Calculated properties

r2SCAN+U predicts that Cr7(PO4)6 (space group No. 2) has a unit cell volume (Z = 1) of 404.8 Å³ and a volume per atom of 10.94 Å³. SevenNet-0 (machine-learned potential) gives Ag2SnPbBr6 (space group No. 8) a unit cell volume of 767.5 Å³ and a number of formula units Z of 2. GGA-PBEsol gives Hf2Pb2C (space group No. 166) a conventional cell volume (hexagonal axes) of 308.4 Å³, a number of formula units Z of 3 and a volume per atom of 20.56 Å³. vdW-DF3-opt2 predicts that Ge2Sb2O (space group No. 36) (remark: doubtful: it relaxed to a cell whose proportions differ from the given one's by over 8%) has a unit-cell volume (20 atoms) of 481.1 Å³. r2SCAN0 predicts that Ca7Mg24NiO32 (space group No. 69) has a cell volume (Z = 4) of 2593 Å³ and a volume per atom of 10.13 Å³. PET-OMAD-S (machine-learned potential) predicts that CuPd5P2As2 (space group No. 42) has a volume of the unit cell (40 atoms) of 695.6 Å³. GGA-PBEsol gives Ca2SrIrO6 (space group No. 225) a volume of the unit cell (Z = 4) of 584.9 Å³. r2SCAN+rVV10 predicts that CsBiO2 (space group C2/c) has a unit cell volume of 374.7 Å³ and a number of formula units Z of 4. HSE06 gives NbN (space group Fm-3m) a conventional cell volume of 84.01 Å³, a number of formula units Z of 4 and a volume per atom of 10.50 Å³. HSE06 predicts that Ni4Cu5Sn3 (space group No. 156) has a volume of the unit cell of 161.5 Å³ and a number of formula units Z of 1. r²SCAN gives Na2CaGe (space group No. 59) a unit cell volume of 211.3 Å³ and a number of formula units Z of 2. r2SCAN+rVV10 gives Cs2PdI2Cl4 (space group No. 139) a conventional cell volume of 576.0 Å³, a number of atoms in the cell of 18 and a volume per atom of 32.00 Å³. PBE+D3(BJ) predicts that RbKO8Br2 (space group R3m) has a cell volume (hexagonal axes) of 744.1 Å³ and a number of formula units Z of 3. HSE06 gives Nb3MoW (space group Cmcm) a unit cell volume (Z = 4) of 336.0 Å³. r²SCAN gives CuSbS (space group Pnma) a volume of the conventional unit cell of 269.6 Å³ and a number of formula units Z of 4. r²SCAN gives Co6AgP4 (space group No. 187) a unit cell volume (Z = 1) of 123.3 Å³. LDA predicts that CuGe2SnO5 (space group No. 156) has a cell volume of 122.2 Å³ and a number of formula units Z of 1. GGA-PBEsol gives gamma-Na2Ti3Cl8 a unit cell volume (hexagonal axes) of 816.0 Å³ and a number of atoms in the cell of 39. r2SCAN+rVV10 predicts that C10H15NO3 (space group No. 4) has a cell volume of 438.5 Å³ and a number of atoms in the cell of 58. PET-OMat-S (machine-learned potential) gives PdCoNiAuIn6 (space group No. 6) a volume of the conventional unit cell (10 atoms) of 199.6 Å³ and a volume per atom of 19.96 Å³. HSE06 gives CuAgP (space group No. 216) a unit-cell volume of 195.4 Å³ and a number of atoms in the cell of 12. PBE+U predicts that HgCr2O5 (space group Cmcm) has a volume of the unit cell (32 atoms) of 468.5 Å³. r2SCAN+rVV10 predicts that SnSe (tin selenide) (space group No. 11) has a unit cell volume (Z = 2) of 107.3 Å³ and a volume per atom of 26.83 Å³. PET-OMAD-S (machine-learned potential) predicts that TlBi2 (space group No. 191) has a unit cell volume of 91.20 Å³ and a number of formula units Z of 1. HSE06 gives Mg3SOSe (space group No. 9) a unit cell volume (Z = 4) of 463.6 Å³. PET-OMat-S+D3(BJ) (machine-learned potential) predicts that cubic strontium titanate has a unit cell volume of 60.06 Å³ and a number of atoms in the cell of 5. r²SCAN gives Cu11Mg4O15 (space group No. 6) a volume of the conventional unit cell of 599.4 Å³ and a number of atoms in the cell of 60. LDA predicts that Pb3ZnSSe3 (space group No. 38) has a volume of the conventional unit cell (16 atoms) of 412.0 Å³. r²SCAN predicts that Sr2NiO3Cl (space group No. 129) has a unit cell volume of 214.0 Å³, a number of atoms in the cell of 14 and a volume per atom of 15.28 Å³. LDA predicts that Ta2VC2 (space group R-3m) has a cell volume (hexagonal axes, 15 atoms) of 172.9 Å³. GGA-PBE gives Pt4SiGe3 (space group No. 146) a unit-cell volume (hexagonal axes) of 391.9 Å³ and a number of atoms in the cell of 24. PBE+U gives Gd5V2B7 (space group No. 65) a unit cell volume of 469.8 Å³ and a number of atoms in the cell of 28.